PBEsol predicts that In2MnZr2Se6 (C2/m) has an E_f of -0.85 eV/atom. HSE06 gives RuGa2 (Fddd) (at 3 GPa) a computed min. direct gap of 1.556 eV.